DFT results

Compound & Symmetry & Functional & Result \\
\hline
BiTe2O5Cl & P4/mmm & r2SCAN+rVV10 & conventional cell volume (Z = 1) 130.1 Å³ \\
triclinic Cd4Mg2SSe5 & No. 1 & r²SCAN & conventional cell volume (12 atoms) 328.0 Å³ \\
rhombohedral C6Ca2S & No. 166 & r2SCAN+rVV10 & conventional cell volume (hexagonal axes, 54 atoms) 717.7 Å³ \\
Ti2Zn3Sn & I4/mmm & r²SCAN & conventional cell volume 2324 Å³; number of formula units Z 24; volume per atom 16.14 Å³ \\